- cuprous aluminate (space group No. 166): CAM-B3LYP median energy of the optical transitions 15.46 eV
- V6O5F19 (space group No. 1): r2SCAN+U+rVV10 nearest neighbours (V–O) 1.59 Å, nearest neighbours (V–F) 1.73 Å
- Ca4Au10In3 intermetallic (space group No. 64): DFT-r2SCAN states at Fermi level with spin-orbit coupling 0.31 per eV per atom
- francium magnesium cobalt fluoride FrMgCoF6 (space group No. 74): r2SCAN+U sizes of spin moments (with spin-orbit coupling, Co) 3.15 μB
- barium calcium bismuth oxide Ba3Ca2Bi2O2 (space group No. 115): DFT-r2SCAN hole mass (harmonic mean over directions) 0.215 m_e
- magnesium zinc oxide MgZn7O8 (space group No. 156): DFT-r2SCAN elastic constant (C11) 208 GPa, elastic constant (C12) 125 GPa, elastic constant (C13) 110 GPa, elastic constant (C33) 213 GPa, elastic constant (C44) 39.8 GPa, elastic constant (C14) -0.2 GPa
- cesium magnesium beryllium sulfide Cs2MgBe2S4 (space group No. 12): DFT-r2SCAN electron density of states mass 0.83 m_e, effective density of conduction states at 300 K 1.9e+19 per cm³, distance to the next conduction band 0.41 eV, hole mass 1.2 m_e, hole density of states mass 4.2 m_e, effective density of valence states at 300 K 2.1e+20 per cm³
- lithium tantalum niobium oxide Li2TaNbO6 (space group No. 146), point defect V_Ta, growth conditions giving the lowest defect formation energy: r2SCAN with HSE06 band edges formation energy with Fermi level at valence band top (charge -4) 16.16 eV, formation energy with Fermi level at valence band top (charge -5) 18.09 eV